With PET-OMat-S (machine-learned potential), we obtain for HfTi2Al2N5 in R-3m a unit cell volume (hexagonal axes) of 289.7 Å³ and a number of atoms in the cell of 30.
Calculations on Cd<sub>6</sub>Zn(SH)S<sub>6</sub>Cl in Cm, no. 8 with r2SCAN+rVV10 yield a unit cell volume (Z = 2) of 763.5 Å³.
With optB88-vdW, we obtain for lithium metathiogermanate in Cc, no. 9 a unit cell volume (Z = 4) of 492.7 Å³.
With DFT (PBE), we obtain for CdZn2SnSe2Te2 in Cmm2 a volume of the conventional unit cell (Z = 2) of 497.1 Å³ and a volume per atom of 31.07 Å³.
Calculations on Cu<sub>2</sub>Pd<sub>3</sub>O<sub>8</sub> in Imm2, no. 44 with r2SCAN meta-GGA yield a volume of the unit cell of 295.5 Å³, a number of atoms in the cell of 26 and a volume per atom of 11.36 Å³.
With r2SCAN meta-GGA, we obtain for SrAu<sub>3</sub>Ga<sub>4</sub> in P4/mmm, no. 123 a cell volume (Z = 1) of 165.2 Å³.
Calculations on Ag<sub>3</sub>Bi<sub>3</sub>TiSe<sub>8</sub> in R-3m, no. 166 with r2SCAN+rVV10 yield a cell volume (hexagonal axes) of 1132 Å³ and a number of formula units Z of 3.
Calculations on rhombohedral Al4C3 in R-3m with HSE06 hybrid DFT yield a unit-cell volume (hexagonal axes, Z = 3) of 239.8 Å³.
Calculations on fluorite-type CoSi2 in Fm-3m with PET-OMAD-S (machine-learned potential) yield a volume of the conventional unit cell (Z = 4) of 150.0 Å³.
With DFT (PBEsol), we obtain for InAlO<sub>3</sub> in C2/m, no. 12 a unit cell volume of 237.1 Å³ and a number of atoms in the cell of 20.
With DFT (PBEsol), we obtain for ordered Cd<sub>0.5</sub>Zn<sub>0.5</sub>Se in Cm, no. 8 a cell volume of 403.3 Å³, a number of atoms in the cell of 16 and a volume per atom of 25.21 Å³.
With PET-OMAD-S (machine-learned potential), we obtain for beta-LiPb in Pm-3m, no. 221 a cell volume V (2 atoms) of 43.20 Å³.